Computed values

[r2SCAN+rVV10] orthorhombic Sr2OIF (space group Cmme): conventional cell volume (20 atoms) = 484.4 Å³, volume per atom = 24.22 Å³
[r2SCAN] SrCa2SiO (space group P4/mmm): conventional cell volume (Z = 1) = 111.8 Å³
[r2SCAN+rVV10] orthorhombic NbW2MoSe8 (space group Pmm2): conventional cell volume = 252.7 Å³, number of atoms in the cell = 12, volume per atom = 21.06 Å³
[rev-vdW-DF2] rock-salt KBr (space group Fm-3m): conventional cell volume = 283.5 Å³, number of atoms in the cell = 8
[PBEsol] tetragonal Ta8Pt (space group I4/mmm): conventional cell volume (Z = 2) = 311.2 Å³, volume per atom = 17.29 Å³
[r2SCAN+U] Ba12Cr10O25(BO3)2 (space group P-6): conventional cell volume = 802.5 Å³, number of atoms in the cell = 55
[r2SCAN] CdAlSbSe (space group I212121): conventional cell volume = 463.7 Å³, number of formula units Z = 4
[r2SCAN] tetragonal MgHgSe2 (space group P-4m2): conventional cell volume = 111.4 Å³, number of formula units Z = 1
[r2SCAN+rVV10] Li3Pd4Sb (space group Im-3m): conventional cell volume (16 atoms) = 230.2 Å³
[MACE-MPA-0 (machine-learned potential)] monoclinic ordered Ca2AlGeAs0.5P0.5 (space group Pm): conventional cell volume (10 atoms) = 244.1 Å³
[r2SCAN] orthorhombic ordered Ba0.5Sr0.5RuO3 (space group Imm2): conventional cell volume = 252.1 Å³, number of atoms in the cell = 20, volume per atom = 12.61 Å³
[EAM (force field)] rhombohedral Ta2W3Ti2 (space group R-3m): conventional cell volume (hexagonal axes) = 354.8 Å³, number of atoms in the cell = 21
[PBE] Ga2O2Se (space group I4/mmm): conventional cell volume = 139.4 Å³, number of atoms in the cell = 10
[r2SCAN] orthorhombic SrLa2Ru (space group Pnma): conventional cell volume = 562.2 Å³, number of atoms in the cell = 16, volume per atom = 35.14 Å³
[r2SCAN] orthorhombic Li3Cu5GaGe3 (space group Imm2): conventional cell volume = 312.7 Å³, number of formula units Z = 2
[PBEsol] CuPtNiAl3 (space group Amm2): conventional cell volume (Z = 2) = 156.1 Å³
[rev-vdW-DF2] Y2IrSi (space group Amm2): conventional cell volume = 173.5 Å³, number of atoms in the cell = 8, volume per atom = 21.69 Å³
[HSEsol] Mg6SnAl (space group P4/mmm): conventional cell volume = 169.7 Å³, number of atoms in the cell = 8, volume per atom = 21.21 Å³
[LAK] monoclinic Ga4SnS7 (space group Pc): conventional cell volume (24 atoms) = 583.2 Å³, volume per atom = 24.30 Å³
[r2SCAN] SrAu2CuSn (space group I-4m2): conventional cell volume (Z = 2) = 224.9 Å³
[PBEsol] tetragonal MgHfSb (space group P4/nmm): conventional cell volume (6 atoms) = 133.5 Å³, volume per atom = 22.24 Å³
[rVV10] SnClBr3 (space group Cc): conventional cell volume (Z = 4) = 611.4 Å³
[r2SCAN] triclinic PtSi3P2 (space group P1): conventional cell volume (Z = 2) = 206.0 Å³, volume per atom = 17.17 Å³
[SevenNet-l3i5 (machine-learned potential)] cubic LaYRuCu (space group F-43m): conventional cell volume (16 atoms) = 349.3 Å³, volume per atom = 21.83 Å³
[PBEsol] Ag2GaAlO4 (space group Pc): conventional cell volume = 207.6 Å³, number of formula units Z = 2
[r2SCAN] tetragonal YSc(AsO4)2 (space group I-4m2): conventional cell volume (Z = 2) = 296.2 Å³, volume per atom = 12.34 Å³
[revPBE+D3(BJ)] orthorhombic ordered Cd0.2Zn0.8S0.2Se0.8 (space group Imm2): conventional cell volume (20 atoms) = 456.8 Å³
[PBE] trigonal Al5BN6 (space group P3m1): conventional cell volume = 119.7 Å³, number of atoms in the cell = 12
[r2SCAN] hexagonal Sm8CoGa3 (space group P63mc): conventional cell volume = 636.5 Å³, number of atoms in the cell = 24
[LDA] rhombohedral Na5Sn2 (space group R-3m): conventional cell volume (hexagonal axes, Z = 3) = 536.4 Å³
[HSE03] orthorhombic NaSi3Ge3 (space group Cmc21): conventional cell volume = 571.1 Å³, number of atoms in the cell = 28, volume per atom = 20.40 Å³
[r2SCAN] triclinic CaAsP2 (space group P-1): conventional cell volume = 170.3 Å³, number of atoms in the cell = 8